Calculated properties

Task: estimate the DFT-r2SCAN result for LaAg2Sn2 (I4/mmm, #139).
Answer: total magnetic moment 0.00 μB/formula unit